DFT results

Interstitial H in Ba2WO3F4 (Cc) was studied in hybrid DFT (HSE06), where its transition level above valence band (+1/0) equals 4.05 eV and its transition level below conduction band (+1/0) equals 1.24 eV.